Simulation summary

AlC$_{4}$N$_{2}$H$_{4}$Br$_{3}$ [C2/c] was studied in r²SCAN and r²SCAN+rVV10, where its electronic permittivity equals 3.13, its ionic permittivity equals 1.20, its refractive index equals 1.77, its birefringence equals 0.105, its reflectance below the gap equals 0.077 and its electronic polarisability equals 20.9 Å³ per formula unit.

SrZnTe$_{2}$ (strontium zinc telluride) [P$\bar{4}$2$_{1}$m] was studied in DFT (r2SCAN), where its volume equals 33.1 Å³ per atom.

Within r²SCAN+rVV10, a SrBi$_{2}$O$_{4}$ (100)/t-ZrO$_{2}$ (001) junction is found to have a work of separation of 0.591 J/m², a shortest distance across of 2.06 Å and an interface dipole of -2.12 eV.

BaGeSe$_{3}$ [Cmce] was studied in r²SCAN+rVV10, where its electron mass (along a) equals 0.067 m_e, its electron mass (along c) equals 0.69 m_e and its electron mass (along b) equals 1.0 m_e.

Within r²SCAN+rVV10, an iron (110)/calcium carbonate (10$\bar{1}$1) junction (remark: this method failed a lab check: work of separation) is found to have a work of separation of 0.737 J/m².

Within r²SCAN+rVV10, Y$_{6}$As$_{5}$ (yttrium arsenide) [C2/m] is found to have a nearest neighbours (Y–As) of 2.83 Å.

Within r²SCAN+rVV10, Y$_{6}$SbP$_{2}$Te$_{3}$ [C2/m] (remark: metallic, and in good metals electrons carry most of the heat) is found to have a bulk over shear modulus of 1.57, a longitudinal sound speed of 4.88 km/s, a transverse sound speed of 2.87 km/s, a mean sound speed of 3.18 km/s, a Debye temperature of 316 K and a minimum lattice thermal conductivity of 0.66 W/(m K).

Within r²SCAN+U, SrCr2SnO6 [R3] is found to have a Neel temperature of 61 K, a mean field temperature of 94 K, a Curie Weiss temperature of -63 K, a magnon bandwidth of 17 meV and a fastest magnon speed of 4.6 km/s.

Within the RPA on formation and cohesion (on r²SCAN's orbitals), Zr$_{3}$Tc$_{2}$Zn intermetallic [P4/mmm] is found to have a cohesive energy by the RPA of 5.85 eV per atom.

Within r²SCAN+rVV10 shifted to the HSE06 gap, Tl2TiBrCl5 [I4mm] is found to have an onset of direct absorption at 1 per μm of 3.02 eV, a computed onset above band gap of 0.23 eV, an onset of direct absorption at 10 per μm of 3.30 eV, a direct absorption at 589 nm of 0.00 per μm and an efficiency of an ideal solar cell 0.5 μm thick by direct absorption of 3.9 %.

Within DFT (r2SCAN), Ba$_{3}$Zn$_{5}$In$_{2}$O$_{11}$ (barium zinc indium oxide) [F$\bar{4}$3m] is found to have a formation energy of -2.07 eV per atom.

Within DFT (r2SCAN), pyrochlore indium germanate (evaluated at temperature T = 300 K) is found to have a median free path (heat carriers) of 6.0 nm, a median speed (heat carriers) of 3.6 km/s and a median lifetime (heat carriers) of 1.5 ps.

Within PBEsol with spin–orbit coupling, ZrSiTe [P4/nmm] is found to have a plasma energy (a) of 2.1 eV and a plasma energy (c) of 1.0 eV.

Mo$_{2}$NiIr intermetallic [Pmm2] was studied in DFT (r2SCAN), where its magnetisation equals 0.026 T and its spin polarisation at Fermi level equals -4 %.

Interstitial H in La2S3 [Pnma] (in the growth that favours it most) was studied in r²SCAN+rVV10 with HSE06 band edges, where its formation energy with Fermi level at valence band top (charge +1) equals -0.16 eV and its formation energy with Fermi level at valence band top (charge -1) equals 2.59 eV.

Ni2TiGe [Fm-3m] was studied in DFT (r2SCAN), where its interband ε2 (3 eV) equals 21 and its interband ε2 (5 eV) equals 8.1.

Within r²SCAN+rVV10, Rb$_{3}$Ba$_{2}$NpSe$_{6}$ (rubidium barium neptunium selenide) [C2/m] is found to have a hole mass (along b) of 15 m_e, a hole mass (at 19° from the normal to the ab plane) of 19 m_e and a hole mass (at 19° from a) of 23 m_e.

Within PET-OMat-S (machine-learned potential), Ag$_{2}$ZnSiTe$_{3}$S [P1] (remark: without LO-TO splitting) is found to have a highest zone-center phonon frequency of 419 cm⁻¹.

Within DFT (r2SCAN), VFeCoGe (vanadium iron cobalt germanide) [F$\bar{4}$3m] is found to have a colour CIELAB (L*) of 84, a colour CIELAB (a*) of -2, a colour CIELAB (b*) of 2 and a colour CIELAB (C*) of 3.

Within DFT (r2SCAN), La$_{4}$Co$_{2}$Cu intermetallic [Cmcm] is found to have a net magnetic moment of 0.00 μB per atom.

CdZnSn$_{2}$As$_{4}$ (cadmium zinc tin arsenide) [I$\bar{4}$] (evaluated at temperature T = 600 K) was studied in r²SCAN+rVV10, where its lattice thermal conductivity within one 100 nm grain (a) equals 2.3 W/(m K), its lattice thermal conductivity within one 100 nm grain (b) equals 2.3 W/(m K) and its lattice thermal conductivity within one 100 nm grain (c) equals 2.2 W/(m K).

Within r²SCAN+rVV10, Tl$_{2}$GeCl$_{4}$ [I4/mmm] is found to have a hole mass (in the ab plane) of 0.12 m_e and a hole mass (along c) of 3.9 m_e.

Within DFT (r2SCAN), KLiCdO$_{2}$ (potassium lithium cadmium oxide) [C2/m] is found to have an energy above hull of 0.0 meV/atom, a cohesive energy of 3.33 eV/atom and a density of 4.15 g/cm³.

AgTl$_{2}$PSe$_{4}$ [I$\bar{4}$] was studied in r²SCAN+rVV10, where its volume equals 27.8 Å³ per atom.

Cu3FeCmTi3O12 [R-3] was studied in r²SCAN+U, where its site moments (Cu) equals -0.64 μB, its site moments (Fe) equals 3.99 μB and its site moments (Cm) equals 6.60 μB.

Within AM05, ScCu2Al3 [P6/mmm] is found to have a density of states within about 0.4 eV of the Fermi level of 0.319 states/eV per atom.

Y4Sb3Se [Cmmm] was studied in r²SCAN+rVV10, where its bulk modulus equals 69 GPa.

Within r²SCAN+U, BiMn2O5 [Pbam] is found to have a Curie Weiss temperature of 48 K. In the lab, it shows a Curie-Weiss temperature of -236 K (orthorhombic).

Within r²SCAN+rVV10, Rb$_{2}$PbZn$_{2}$Se$_{4}$ (rubidium lead zinc selenide) [C2/m] is found to have a field gradient Vzz (Rb) of -1.53 ×10²¹ V/m², a field gradient's asymmetry (Rb) of 0.46, a quadrupole coupling size (Rb) of 4.93 MHz, a highest NQR line (Rb) of 2.55 MHz, a field gradient Vzz (Pb) of 28.6 ×10²¹ V/m² and a field gradient's asymmetry (Pb) of 0.04.

Within DFT (r2SCAN), BaTiN2 [P4/nmm, No. 129] is found to have a shear modulus of 49 GPa and a Young's modulus of 129 GPa.

Within DFT (r2SCAN), Mg$_{14}$CdZnO$_{16}$ (magnesium cadmium zinc oxide) [P4/mmm] (evaluated at temperature T = 600 K) is found to have a frequency below which heat is carried in 100 nm grains (50%) of 119 cm-1 and a frequency below which heat is carried in 100 nm grains (90%) of 360 cm-1.

Ag4InF7 [P-1] was studied in DFT (r2SCAN), where its elastic constant (C24) equals -3.3 GPa, its elastic constant (C25) equals 9.2 GPa, its elastic constant (C26) equals -2.9 GPa, its elastic constant (C34) equals -5.0 GPa, its elastic constant (C35) equals 15.1 GPa and its elastic constant (C36) equals 0.0 GPa.